* Ta3Sn (space group #223): PET-OMAD-S (machine-learned potential) unit cell volume (8 atoms) 145.0 Å³
* Sr3Al2O6 (space group R32): r²SCAN0 unit-cell volume (hexagonal axes, 99 atoms) 1508 Å³
* Sc4Co3Ga (space group P4/mmm): PBEsol volume of the conventional unit cell (8 atoms) 124.0 Å³
* C4H6Cl10Sn4 (space group #2): r²SCAN+D3(BJ) unit cell volume 495.8 Å³, number of formula units Z 1
* BaRh3Pb2 (space group #191): r2SCAN unit cell volume 133.4 Å³, number of formula units Z 1
* Li2InGaSe2Te2 (space group #5): r2SCAN unit cell volume (16 atoms) 449.2 Å³
* CuW2O6 (space group #14): r2SCAN conventional cell volume 941.0 Å³, number of atoms in the cell 72, volume per atom 13.07 Å³
* Cu2Al (space group I4/mmm): HSE06 unit cell volume 75.93 Å³, number of atoms in the cell 6
* Li5FeN2 (space group #191): r2SCAN unit cell volume 87.92 Å³, number of formula units Z 1, volume per atom 10.99 Å³
* Zr7Mo (space group #123): HSE06 volume of the unit cell 178.1 Å³, number of atoms in the cell 8
* LaMgIn3 (space group #119): r2SCAN volume of the conventional unit cell 267.4 Å³, number of atoms in the cell 10
* Na3AlGa2O6 (space group #12): MACE-MPA-0 (machine-learned potential) unit cell volume 248.8 Å³, number of atoms in the cell 24, volume per atom 10.37 Å³
* α-Ti (space group #194): r2SCAN unit cell volume 34.61 Å³, number of atoms in the cell 2
* CH4N2S (space group #129): r²SCAN+D3(BJ) conventional cell volume 174.7 Å³, number of atoms in the cell 16, volume per atom 10.92 Å³
* Mg2NCl (space group #187): rev-vdW-DF2 unit-cell volume 221.6 Å³, number of formula units Z 3, volume per atom 18.47 Å³
* delta-TaN: PBEsol cell volume V 83.97 Å³, number of atoms in the cell 8
* RbKLu2P2O (space group I4mm): HSE06 cell volume V (14 atoms) 350.6 Å³
* YRh2B2C (space group #139): HSE12 cell volume V 144.6 Å³, number of atoms in the cell 12
* Mo2O5 (space group #82): r²SCAN+U volume of the unit cell (70 atoms) 945.7 Å³
* PtVTe3S (space group #156): r²SCAN+D3(BJ) unit cell volume 142.6 Å³, number of formula units Z 1, volume per atom 23.77 Å³
* TaNbVC2 (space group #160): r2SCAN unit cell volume (hexagonal axes, 15 atoms) 179.5 Å³
* USbS (space group #129): PBEsol cell volume 131.4 Å³, number of formula units Z 2
* K5AgSe3 (space group P-62m): r2SCAN cell volume V 328.2 Å³, number of formula units Z 1, volume per atom 36.47 Å³
* GaPO3ClF (space group #143): r²SCAN+rVV10 conventional cell volume 132.2 Å³, number of atoms in the cell 7
* Ca2NiIn8 (space group #123): r2SCAN volume of the unit cell 260.8 Å³, number of atoms in the cell 11
* Hf2TaPt9 (space group #123): r2SCAN unit cell volume 191.3 Å³, number of formula units Z 1
* Cs2Pt3Se4 (space group #69): PBE volume of the conventional unit cell 1133 Å³, number of formula units Z 4
* AgSb2PSe2 (space group #119): PBEsol (remark: doubtful: it relaxed to a cell whose proportions differ from the given one's by over 8%) cell volume 300.6 Å³, number of formula units Z 2
* AuHF2 (space group P4/mmm): PBE unit cell volume (Z = 1) 62.85 Å³, volume per atom 15.71 Å³
* Nb2TaCN2 (space group #107): PBEsol cell volume V 128.0 Å³, number of formula units Z 2
* Sr3Ir8Ge7Si (space group #38): r2SCAN cell volume V (38 atoms) 707.2 Å³
* V3Cr2B6 (space group Cmmm): r2SCAN volume of the conventional unit cell (22 atoms) 183.7 Å³